First-principles data

| Formula | Symmetry | System | Method | Result |
|---|---|---|---|---|
| LiAcIr₂Ga₂ | P3̄m1 | - | r2SCAN | bare plasma frequency ω_pl 4.91 eV; root mean square (RMS) electron velocity on the Fermi surface 7.30 ×10⁵ m/s; product of electrical resistivity ρ and carrier mean free path λ 15.7 ×10⁻¹⁶ Ω m²; minimum plasma frequency 4.18 eV; maximum plasma frequency 5.23 eV; resistivity–mean free path product along the best axis 13.7 ×10⁻¹⁶ Ω m² |
| scheelite strontium tungstate | I4₁/a | Cl(O) center | r2SCAN with HSE06 band edges | emission linewidth at room temperature for hole capture by the 0 charge state 0.63 eV |
| C₈H₁₆O₄ | I4 | - | r2SCAN+rVV10 | hole effective mass m_h* in the (001) plane 14 m0; effective hole mass along the crystallographic c axis 0.69 m0 |
| Ba₂IrPdGe | P4/nmm | - | r2SCAN | ⟨V_Bader⟩(Ba) 30.3 Å3; ⟨V_Bader⟩(Ir) 22.2 Å3; ⟨V_Bader⟩(Pd) 38.6 Å3; ⟨V_Bader⟩(Ge) 24.6 Å3 |
| NaIn₄As₃ | P3̄m1 | - | r2SCAN+rVV10 | B_0 39 GPa |
| Pd₇Se₄ | P2₁2₁2 | - | r2SCAN | ⟨q_Bader⟩(Pd) 0.10 e; ⟨q_Bader⟩(Se) -0.17 e |
| Co₃Al₂Si | P3̄m1 | - | PBEsol | near-Fermi-level density of states (DOS, window half-width ≈ 0.2 eV) 0.458 states/eV per atom; electron spin polarization in an energy window around E_F 47.67 %; max. atomic spin moment m_s 0.451 Bohr magnetons; E_MAE (easy axis > 0) 0.001 meV/atom; K_MCA (> 0 for an easy axis) 0.018 MJ/m³; orbital magnetic moment of the most magnetic element 0.013 Bohr magnetons |
| Tl₃SbS₄ | P1̄ | n-type carriers | HSE06+SOC | Seebeck coefficient at 600 K and a carrier concentration of 1e+18 cm⁻³ -524 μV/K; Seebeck coefficient at 600 K and a carrier concentration of 1e+19 cm⁻³ -329 μV/K; Seebeck coefficient at 600 K and a carrier concentration of 1e+20 cm⁻³ -156 μV/K; Seebeck coefficient at 600 K and a carrier concentration of 1e+21 cm⁻³ -58 μV/K |
| Zr2W2C3 | C2/m | - | r2SCAN | W–C nearest-neighbor distance 2.05 Å; Zr–C nearest-neighbor distance 2.29 Å |
| Ba₂ZnBiAs | Cmc2₁ | - | r2SCAN+rVV10 | DOS at the Fermi level 0.010 per eV per atom |
| GaAlB2N4 | Pm | -1.5% biaxial strain in the (010) plane | r2SCAN | E_strain 8.462 meV/atom; direction-averaged in-plane stress σ_ip (positive for tension) -10.76 GPa |
| M'-fergusonite holmium tantalate | - | - | r2SCAN | calculated density 9.39 g cm⁻³; signed distance to the hull of all other phases (positive above) -69 meV/atom |
| Sc₂InAl₂N₅ | R3m | - | SOGGA | hole eff. mass (directional harmonic avg.) 0.614 m0 |
| PtAuBi₃ | P2₁/m | - | HSE06 | calculated bandgap 0.00 eV |
| Cs₂RbCa₂Cl₇ | I4/mmm | - | r2SCAN+rVV10 | electron eff. mass (ab plane) 0.43 m0; m_e*[001] 0.53 m0 |
| Ni₄In₂SnSb | Pm | - | r2SCAN | near-Fermi-level density of states (DOS, window half-width ≈ 0.2 eV) 0.438 states/eV per atom |